Compound  Space group  Method  Result
MgGa2  P6/mmm  DFT (PBEsol)  unit-cell volume (3 atoms) 54.29 Å³
BSeCl  Amm2  HSE06+D3  unit-cell volume 157.8 Å³; number of formula units Z 2
C16H22O8  P-1  r²SCAN+D3(BJ)  cell volume V 415.0 Å³; number of atoms in the cell 46; volume per atom 9.022 Å³
MnRuNiAl  F-43m  DFT (PBEsol)  unit cell volume 198.6 Å³; number of atoms in the cell 16
K2SnGeF6  Pm  rev-vdW-DF2  conventional cell volume 192.9 Å³; number of formula units Z 1; volume per atom 19.29 Å³
LiAlC  F-43m  PET-OMat-S+D3(BJ) (machine-learned potential)  unit cell volume (12 atoms) 114.4 Å³; volume per atom 9.534 Å³
alpha-GeTe  R3m  rev-vdW-DF2  unit cell volume (hexagonal axes, 6 atoms) 165.9 Å³; volume per atom 27.65 Å³
PbO  P4/nmm  rev-vdW-DF2  unit cell volume (Z = 2) 82.84 Å³
AgCuAl2  P4mm  PET-OMat-S (machine-learned potential)  unit cell volume (4 atoms) 61.39 Å³
MnRh3Sb4  Pmc21  r²SCAN+rVV10  cell volume (Z = 2) 314.7 Å³; volume per atom 19.67 Å³
ordered Si1.5Ge0.5C  Cm  GFN1-xTB (tight binding)  cell volume V (24 atoms) 348.8 Å³
Sr3Ni  P6322  r²SCAN+rVV10  cell volume V 322.9 Å³; number of atoms in the cell 8; volume per atom 40.36 Å³
wurtzite boron arsenide  P63mc  r²SCAN-L  cell volume 55.11 Å³; number of atoms in the cell 4
ScAlTa2O8  Cmmm  r2SCAN meta-GGA  unit cell volume 266.7 Å³; number of formula units Z 2
PbMo2O5(SeO3)2  P-1  r²SCAN+rVV10  unit cell volume (32 atoms) 465.6 Å³
B4As3P  P63mc  r²SCAN+rVV10  unit cell volume 209.1 Å³; number of atoms in the cell 16; volume per atom 13.07 Å³